TiMo5Ge2 in P-4m2; MACE-MPA-0 (machine-learned potential); formation enthalpy: -0.27 eV per atom